Within r²SCAN+rVV10, CaGe₃S₄ [Pm] (+1.2% biaxial strain in the (010) plane) (remark: doubtful: this method may have relaxed the cell to another structure than the given one; without LO-TO splitting) is found to have a top zone-centre optical mode of 343 cm⁻¹. Within HSE, the W(Cd) defect in cubic cadmium(II) telluride is found to have a (2+/+) defect level above the top of the valence band of 0.72 eV and a (2+/+) defect level below the bottom of the conduction band of 0.86 eV. Within r²SCAN, Lu₃RuO₇ [Amm2] (at 600 K) is found to have a κ_lat of 1.9 W/(m·K), an isotopically pure κ_ph of 1.9 W/(m·K), a phonon thermal conductivity κ_ph in grains of size 100 nm of 1.7 W/(m·K), a lattice contribution to the thermal diffusivity of 0.61 mm²/s, an isochoric heat capacity Cv of 3.16 MJ/(m³ K) and an anharmonic linewidth/frequency (heat-capacity-weighted, %) of 7.2. Pt₂TeSe [R3m] was studied in r²SCAN+rVV10, where its ΔH_f equals -0.33 eV atom⁻¹. Within HSE, Ge on Y's site next to interstitial H in cubic Y2O3 [Ia-3] is found to have a binding energy of the complex (isolated defects minus complex) for Fermi level at the host's own trapped hole's level of 0.31 eV, a binding energy of the complex (isolated defects minus complex) for Fermi energy at mid-gap of 0.31 eV and a binding energy of the complex (isolated defects minus complex) for neutral defects of 3.28 eV. manganese distannide [I4/mcm] (j: 0.2, double counting: fixed, bands: r2scan, kelvin: 600, wavelength: 5000) was studied in r²SCAN+DMFT at 600 K with J = 0.2 eV and a fixed double counting, where its band gap in the paramagnetic state (DMFT optics) equals 0.0 eV, its 5000 nm optical reflectivity within DMFT equals 83 %, its absorption coefficient at a wavelength of 5000 nm from dynamical mean-field theory equals 27.1 per μm, its ratio of DMFT to DFT optical spectral weight up to 0.5 eV equals 90 %, its DMFT solar absorptance of a flat metal surface equals 39 % and its T_vis of a 10 nm metal film from DMFT equals 11 %. Within r²SCAN+rVV10, La2Bi7O14 [P1] is found to have an electron effective mass m* of 5.90 m_e. GaCrWO₆ [P4₂nm] (at 600 K) was studied in r²SCAN+U, where its a-axis phonon thermal conductivity κ_ph equals 5.6 W/(m·K), its LTC along the b-axis equals 5.6 W/(m·K) and its lattice part of the thermal conductivity along c equals 4.9 W/(m·K). Lu(SeO3)F [P21/c] was studied in r²SCAN, where its shear modulus μ equals 49.9 GPa, its E equals 122 GPa, its Poisson's ratio equals 0.23, its ρ equals 6.85 g/cm^3, its bulk modulus equals 70.4 GPa and its universal anisotropy equals 0.63. Within r²SCAN, CaTi₂F₁₀ [C2] (remark: signs depend on the cell's orientation) is found to have a second-harmonic generation coefficient d16 of 0.18 pm/V, a second-harmonic generation coefficient d22 of -0.18 pm/V, a second-harmonic generation coefficient d14 of -0.06 pm/V and a second-harmonic generation coefficient d23 of 0.03 pm/V. Within r²SCAN + SOC, CB electrons in CH₄LiO₃P [P2₁/c] is found to have a 300 K Seebeck coefficient when doped to 1e+18 carriers per cubic centimeter of -431 uV/K, a 300 K Seebeck coefficient when doped to 1e+19 carriers per cubic centimeter of -238 uV/K and a 300 K Seebeck coefficient when doped to 1e+20 carriers per cubic centimeter of -82 uV/K. Nb2PtSe6 [C2/m] was studied in r²SCAN+rVV10, where its calculated band gap with SOC equals 0.00 eV. KSbP₂S₆ [P2₁] was studied in r²SCAN, where its electron effective mass m* equals 3.50 m_e. Within r²SCAN shifted to the HSE06 gap, Y₂VO₄(PO₄) [I4̄m2] is found to have a photon energy at which the direct absorption coefficient reaches 1 μm⁻¹ of 4.95 eV, a calculated absorption onset relative to the band gap of 0.28 eV, a photon energy at which the direct absorption coefficient reaches 10 μm⁻¹ of 5.30 eV, an α_dir(589 nm) of 0.00 per μm and a limiting efficiency of a 0.5-micrometre-thick solar cell based on the direct absorption spectrum of 0.0 %. Li₂ZnGe [P6₃/mmc] was studied in r²SCAN, where its Ge-site field-gradient asymmetry parameter equals 0.00, its abs(C_Q) for Ge equals 2.53 MHz and its highest-frequency Ge NQR line equals 0.422 MHz. Within r²SCAN + SOC, CB electrons in Sr₂AlSiP [P2₁/m] (remark: The undoped crystal's own electrons and holes change the coefficient by 10 μV/K or more up to 10¹⁹ per cm³ at 600 K and up to 10²⁰ at 900 K, and the second set's often at heavier doping and lower temperature too. Those values, of which some even have their sign reversed, hang on the gap, and on giving electrons and holes the same relaxation time. r2SCAN usually makes a gap too narrow. HSE06 gives these bands a gap of 0.73 eV) is found to have a largest ratio of power factor to scattering time at 300 K of 15 ×10¹⁰ W/(m K² s), a largest ratio of power factor to scattering time at 600 K of 32 ×10¹⁰ W/(m K² s) and a largest ratio of power factor to scattering time at 900 K of 44 ×10¹⁰ W/(m K² s). YRh₄Ge₆ [I4̄2m] was studied in r²SCAN, where its electric field gradient V_zz at Y equals 11.1 ×10²¹ V/m², its Y-site field-gradient asymmetry parameter equals 0.00, its electric field gradient V_zz at Rh equals -4.27 ×10²¹ V/m² and its Rh-site field-gradient asymmetry parameter equals 0.44. Within GAM, LaIrNi [P6̄m2] is found to have a ΔH_f of -0.14 eV atom⁻¹. Nd₅Co₂O₁₂ [C2/m] was studied in r²SCAN (remark: 4f moments left out; the magnetic order is undecided), where its largest atomic magnetic moment equals 1.05 μ_B, its volume magnetization μ_0M equals 0.13 T, its abs(P(E_F)) equals 100 % and its ferromagnetic stabilization energy relative to the lowest competing magnetic order equals 0.0 meV per magnetic atom. Within an optimally tuned hybrid with spin-orbit coupling, ZnB12O14(OH)10 [P21/c] (on the r2SCAN+rVV10 structure) is found to have a calculated E_g of 10.29 eV. CuAgZn2 [I-4m2] was studied in r²SCAN, where its Cu 3d partial density of states at the Fermi level per eV per Cu atom equals 0.057, its Ag 4d partial density of states at the Fermi level per eV per Ag atom equals 0.031 and its Zn 3d partial density of states at the Fermi level per eV per Zn atom equals 0.005. Within r²SCAN+rVV10, chalcopyrite zinc tin diphosphide is found to have an E_form of the lowest-energy stoichiometric antisite pair of 0.81 eV. Rb2CdPaSe4 [P2/m] was studied in r²SCAN+rVV10, where its energy above hull (E_hull) equals 30 meV per atom, its energy of cohesion equals 3.96 eV atom⁻¹, its ρ equals 5.67 g/cm^3 and its SOC-corrected formation energy equals -1.375 eV atom⁻¹. Within optPBE-vdW, Sn2W2S3Se5 [Pm] is found to have a cell volume per atom of 24.0 Å³/atom. SrGaSbO [P6₃mc] was studied in r²SCAN + SOC, where its undoped a-axis Seebeck coefficient at 900 K equals -52 uV/K and its c-axis Seebeck coefficient α_c (undoped, T = 600 K) equals -343 uV/K. α-copper iodate was studied in Boltzmann equation in the hybrid HSE06 (remark: without scattering by spins), where its ratio of maximum to minimum directional lattice thermal conductivity at 300 K from the Boltzmann transport equation with HSE06 equals 1.87, its smallest eigenvalue of κ_lat (HSE06, phonon BTE, T = 300 K) equals 0.95 W/(m·K) and its average lattice thermal conductivity at 300 K from the Boltzmann transport equation (HSE06) equals 1.28 W/(m·K). Measurements on ZnGeAs2 (I-42d) find a formation enthalpy of -0.19 eV/atom. chalcopyrite zinc germanium diarsenide was studied in LAK (remark: doubtful: it includes the strain energy of another functional's geometry), where its ΔH_f equals -0.25 eV atom⁻¹. Within r²SCAN+rVV10 with HSE06 band edges, silver tetrafluoroaurate (100) [I4/mcm]/indium nitride (101̄0) [P6₃mc] is found to have a VBO (film − the substrate) of -1.03 eV and a CBO (film − the substrate) of 0.59 eV. Au₃Sn [Pmmn] was studied in GGA-PBEsol, where its cell volume per atom equals 18.5 Å³/atom. In the lab, Ta2O5 (phase not stated) at ambient pressure shows an electronic permittivity of 4.84 (from refractive index squared) and a refractive index of 2.28 (at 400 nm). Within r²SCAN, B-tantalum(V) oxide (at 9 GPa) is found to have a lowest zone-center optical phonon frequency (negative if imaginary) of 88.50 cm⁻¹, a mean high-frequency relative permittivity of 5.248 and a direction-averaged n(0) of 2.291. Y₆PN₂S₃ [C2/m] was studied in r²SCAN, where its 44 component of the elastic stiffness tensor in Voigt notation equals 103 GPa, its 55 component of the elastic stiffness tensor in Voigt notation equals 69.3 GPa, its 66 component of the elastic stiffness tensor in Voigt notation equals 64.3 GPa, its 15 component of the elastic stiffness tensor in Voigt notation equals 19.6 GPa, its 25 component of the elastic stiffness tensor in Voigt notation equals -9.1 GPa and its 35 component of the elastic stiffness tensor in Voigt notation equals -6.0 GPa. CsRbAg₂Se₂ [P4mm] was studied in HSE, where its calculated E_g equals 1.48 eV.